{"compound": "η-Mo3Mn3C", "method": "r²SCAN", "magnetic moment [μ_B/atom]": 0.41}
{"compound": "SrRhF6", "space_group": "R-3", "method": "N12", "magnetic moment [μ_B/atom]": 0.12}
{"compound": "tetragonal Ti4BeBi2", "space_group": "I4/mcm", "method": "r²SCAN", "remark": "the magnetic order is undecided", "magnetic moment [μ_B/atom]": 0.54}
{"compound": "K3Ni2O4", "space_group": "P21/m", "method": "r²SCAN+U", "magnetic moment [μ_B/atom]": 0.11}
{"compound": "Co3Al2Se6", "space_group": "R3", "system": "spins up-up-down", "method": "PBEsol", "magnetic moment [μ_B/atom]": 0.19}
{"compound": "tetragonal Mn2AgSnSe4", "space_group": "I-42m", "method": "LDA", "magnetic moment [μ_B/atom]": 0.00}
{"compound": "cubic Sm3YS4", "space_group": "Pm-3m", "method": "r²SCAN", "remark": "4f moments left out", "magnetic moment [μ_B/atom]": 0.00}
{"compound": "ZnIrCl6", "space_group": "C2", "method": "r²SCAN+rVV10", "magnetic moment [μ_B/atom]": 0.12}